We ran r2SCAN with HSE06 band edges on Si_Mg in low clinoenstatite magnesium metasilicate (Wyckoff 4e, x = 0.24, y = 0.01, z = 0.46) (remark: further charges may be stable) and found that its zero phonon line (hole capture at charge +1) is 3.99 eV, its relaxation energy (hole capture at charge +1) is 2.16 eV, its mean phonon energy (hole capture at charge +1) is 68 meV, its lower bound on the Huang Rhys factor (hole capture at charge +1) is 31.9, its classical barrier to nonradiative capture (hole capture at charge +1) is 0.39 eV and its emission peak if radiative (hole capture at charge +1) is 1.84 eV.
We ran r2SCAN with HSE06 band edges on V_S in Mg1 S1 Se1 Zn1 (space group R3m) (remark: further charges may be stable) and found that its zero phonon line (electron capture at charge +2) is 1.56 eV, its relaxation energy (electron capture at charge +2) is 1.11 eV, its mean phonon energy (electron capture at charge +2) is 16 meV, its lower bound on the Huang Rhys factor (electron capture at charge +2) is 70.0 and its classical barrier to nonradiative capture (electron capture at charge +2) is 0.04 eV.
When V_La in Ga1 La3 O6 (space group Cmc21) (crystallographic site 8b, atomic coordinates (0.19, 0.39, 0.04)) is calculated with r2SCAN with HSE06 band edges, the zero phonon line (electron capture at charge -1) is 3.46 eV.
When Se_i in Cd3 Mg1 Se4 (space group P-43m) is calculated with r2SCAN+rVV10 with HSE06 band edges, the zero phonon line (electron capture at charge +1) is 1.62 eV, the relaxation energy (electron capture at charge +1) is 0.28 eV, the mean phonon energy (electron capture at charge +1) is 24 meV, the lower bound on the Huang Rhys factor (electron capture at charge +1) is 11.6, the classical barrier to nonradiative capture (electron capture at charge +1) is 1.61 eV and the emission peak if radiative (electron capture at charge +1) is 1.34 eV.
When N_O in Ba2 Dy1 O6 Sb1 (space group Fm-3m) is calculated with r2SCAN with HSE06 band edges, the zero phonon line (electron capture at charge 0) is 3.40 eV, the relaxation energy (electron capture at charge 0) is 1.10 eV, the mean phonon energy (electron capture at charge 0) is 49 meV, the lower bound on the Huang Rhys factor (electron capture at charge 0) is 22.3 and the emission peak if radiative (electron capture at charge 0) is 2.31 eV.
When V_Si in olivine-type calcium thiosilicate is calculated with r2SCAN with HSE06 band edges (remark: further charges may be stable), the zero phonon line (hole capture at charge -2) is 2.52 eV, the relaxation energy (hole capture at charge -2) is 0.94 eV, the mean phonon energy (hole capture at charge -2) is 20 meV, the lower bound on the Huang Rhys factor (hole capture at charge -2) is 47.0, the classical barrier to nonradiative capture (hole capture at charge -2) is 0.67 eV and the emission peak if radiative (hole capture at charge -2) is 1.59 eV.
We ran r2SCAN with HSE06 band edges on Nb_Hf in Ba2 Hf1 O6 Ti1 (space group P4mm) and found that its zero phonon line (hole capture at charge 0) is 3.51 eV, its relaxation energy (hole capture at charge 0) is 0.42 eV, its mean phonon energy (hole capture at charge 0) is 68 meV, its lower bound on the Huang Rhys factor (hole capture at charge 0) is 6.2 and its emission peak if radiative (hole capture at charge 0) is 3.09 eV.
When Se_i in Al2 Mg1 Se4 (space group R-3m) is calculated with r2SCAN+rVV10 with HSE06 band edges (remark: further charges may be stable), the zero phonon line (electron capture at charge -1) is 0.54 eV, the relaxation energy (electron capture at charge -1) is 0.91 eV, the mean phonon energy (electron capture at charge -1) is 26 meV and the classical barrier to nonradiative capture (electron capture at charge -1) is 0.04 eV.
When N_i in Hf2 N2 S1 (space group P-3m1) is calculated with r2SCAN with HSE06 band edges, the zero phonon line (electron capture at charge 0) is 1.40 eV, the mean phonon energy (electron capture at charge 0) is 42 meV and the classical barrier to nonradiative capture (electron capture at charge 0) is 0.15 eV.
When H_i in shandite Co3InSnS2 is calculated with r2SCAN with HSE06 band edges, the zero phonon line (hole capture at charge 0) is 0.41 eV, the relaxation energy (hole capture at charge 0) is 0.07 eV, the emission peak if radiative (hole capture at charge 0) is 0.34 eV and the emission width at 300 K (hole capture at charge 0) is 0.15 eV.
We ran r2SCAN with HSE06 band edges on V_O in F1 Lu1 O3 Se1 (space group P21/m) (Wyckoff 2e, x = 0.08, y = 0.25, z = 0.47) (remark: further charges may be stable) and found that its zero phonon line (electron capture at charge +1) is 3.33 eV, its relaxation energy (electron capture at charge +1) is 1.11 eV, its mean phonon energy (electron capture at charge +1) is 68 meV, its lower bound on the Huang Rhys factor (electron capture at charge +1) is 16.3, its classical barrier to nonradiative capture (electron capture at charge +1) is 1.11 eV and its emission peak if radiative (electron capture at charge +1) is 2.22 eV.
We ran r2SCAN with HSE06 band edges on V_Si in As1 P1 Si1 Zn1 (space group Cc) (remark: further charges may be stable) and found that its zero phonon line (electron capture at charge +1) is 1.36 eV, its relaxation energy (electron capture at charge +1) is 0.66 eV, its emission peak if radiative (electron capture at charge +1) is 0.69 eV and its emission width at 300 K (electron capture at charge +1) is 0.45 eV.
When Y_Sr in scheelite-type strontium chromate is calculated with r2SCAN with HSE06 band edges (remark: further charges may be stable), the zero phonon line (hole capture at charge 0) is 2.84 eV, the relaxation energy (hole capture at charge 0) is 0.83 eV, the mean phonon energy (hole capture at charge 0) is 80 meV, the lower bound on the Huang Rhys factor (hole capture at charge 0) is 10.3, the classical barrier to nonradiative capture (hole capture at charge 0) is 1.22 eV and the emission peak if radiative (hole capture at charge 0) is 2.01 eV.
We ran r2SCAN+rVV10 with HSE06 band edges on Te on Zn's site in Zn2TeSe (space group P-4m2) and found that its zero phonon line (electron capture at charge +1) is 1.42 eV, its relaxation energy (electron capture at charge +1) is 0.53 eV, its mean phonon energy (electron capture at charge +1) is 15 meV, its classical barrier to nonradiative capture (electron capture at charge +1) is 0.38 eV, its emission peak if radiative (electron capture at charge +1) is 0.89 eV and its emission width at 300 K (electron capture at charge +1) is 0.39 eV.
We ran r2SCAN with HSE06 band edges on V_O in Er3 K4 O8 Sc1 (space group R-3m) (Wyck. 18h, x/a = 0.16, y/b = 0.84, z/c = 0.56) (remark: further charges may be stable) and found that its zero phonon line (electron capture at charge +2) is 2.80 eV, its relaxation energy (electron capture at charge +2) is 0.95 eV, its mean phonon energy (electron capture at charge +2) is 48 meV, its lower bound on the Huang Rhys factor (electron capture at charge +2) is 19.8, its classical barrier to nonradiative capture (electron capture at charge +2) is 0.89 eV and its emission peak if radiative (electron capture at charge +2) is 1.85 eV.
We ran r2SCAN with HSE06 band edges on Ti_i in tetragonal perovskite lead titanate and found that its zero phonon line (hole capture at charge +3) is 1.61 eV, its relaxation energy (hole capture at charge +3) is 0.66 eV, its mean phonon energy (hole capture at charge +3) is 60 meV, its classical barrier to nonradiative capture (hole capture at charge +3) is 0.34 eV, its emission peak if radiative (hole capture at charge +3) is 0.95 eV and its emission width at 300 K (hole capture at charge +3) is 0.52 eV.
We ran r2SCAN with HSE06 band edges on H_i in hafnium tungstate (space group P213) and found that its zero phonon line (hole capture at charge 0) is 4.10 eV, its relaxation energy (hole capture at charge 0) is 0.81 eV, its mean phonon energy (hole capture at charge 0) is 101 meV, its lower bound on the Huang Rhys factor (hole capture at charge 0) is 8.0, its classical barrier to nonradiative capture (hole capture at charge 0) is 3.33 eV and its emission peak if radiative (hole capture at charge 0) is 3.29 eV.
We ran r2SCAN with HSE06 band edges on O_F in F7 Sr1 Ta1 (space group P21/m) (Wyckoff position 4f (0.19, 0.08, 0.64)) and found that its zero phonon line (electron capture at charge 0) is 4.11 eV, its relaxation energy (electron capture at charge 0) is 2.08 eV, its mean phonon energy (electron capture at charge 0) is 45 meV, its lower bound on the Huang Rhys factor (electron capture at charge 0) is 46.1, its classical barrier to nonradiative capture (electron capture at charge 0) is 0.49 eV and its emission peak if radiative (electron capture at charge 0) is 2.03 eV.
We ran r2SCAN with HSE06 band edges on Li on Mg's site in MgBe2S3 (space group Cc) and found that its zero phonon line (electron capture at charge 0) is 3.14 eV, its relaxation energy (electron capture at charge 0) is 0.53 eV, its mean phonon energy (electron capture at charge 0) is 50 meV, its lower bound on the Huang Rhys factor (electron capture at charge 0) is 10.5, its classical barrier to nonradiative capture (electron capture at charge 0) is 3.22 eV and its emission peak if radiative (electron capture at charge 0) is 2.61 eV.
When V_S in Ba1 La2 S5 Zn1 (space group I4/mcm) (Wyckoff position 4c at (0, 0, 0)) is calculated with r2SCAN with HSE06 band edges (remark: further charges may be stable), the zero phonon line (hole capture at charge +1) is 2.16 eV, the relaxation energy (hole capture at charge +1) is 0.23 eV, the mean phonon energy (hole capture at charge +1) is 27 meV, the lower bound on the Huang Rhys factor (hole capture at charge +1) is 8.7, the classical barrier to nonradiative capture (hole capture at charge +1) is 4.00 eV and the emission peak if radiative (hole capture at charge +1) is 1.93 eV.
When C on O's site in Y3O4Br (space group Cmcm) (site 8f at 0 0.27 0.09) is calculated with r2SCAN with HSE06 band edges (remark: further charges may be stable), the zero phonon line (hole capture at charge 0) is 3.24 eV, the relaxation energy (hole capture at charge 0) is 1.94 eV, the mean phonon energy (hole capture at charge 0) is 27 meV, the lower bound on the Huang Rhys factor (hole capture at charge 0) is 71.7, the classical barrier to nonradiative capture (hole capture at charge 0) is 0.22 eV and the emission peak if radiative (hole capture at charge 0) is 1.30 eV.
When F_O in O9 Se2 V2 (space group P21/c) (Wyckoff 4e, x = 0.06, y = 0.54, z = 0.84) is calculated with r2SCAN+rVV10 with HSE06 band edges (remark: further charges may be stable), the zero phonon line (hole capture at charge 0) is 2.60 eV, the relaxation energy (hole capture at charge 0) is 0.70 eV, the mean phonon energy (hole capture at charge 0) is 77 meV, the lower bound on the Huang Rhys factor (hole capture at charge 0) is 9.1, the classical barrier to nonradiative capture (hole capture at charge 0) is 1.29 eV and the emission peak if radiative (hole capture at charge 0) is 1.90 eV.
When H_i in Lu1 Mo1 Na2 O8 P1 (space group Ibca) is calculated with r2SCAN with HSE06 band edges (remark: further charges may be stable), the zero phonon line (hole capture at charge -1) is 4.44 eV, the relaxation energy (hole capture at charge -1) is 2.81 eV, the emission peak if radiative (hole capture at charge -1) is 1.64 eV and the emission width at 300 K (hole capture at charge -1) is 0.95 eV.
When As_Se in orthorhombic bismuth selenide (space group Pnma) (Wyckoff position 4c at (0.37, 0.25, 0.55)) is calculated with r2SCAN+rVV10 with HSE06 band edges, the zero phonon line (electron capture at charge 0) is 1.01 eV, the relaxation energy (electron capture at charge 0) is 0.45 eV, the mean phonon energy (electron capture at charge 0) is 12 meV, the lower bound on the Huang Rhys factor (electron capture at charge 0) is 39.0, the classical barrier to nonradiative capture (electron capture at charge 0) is 0.17 eV and the emission peak if radiative (electron capture at charge 0) is 0.56 eV.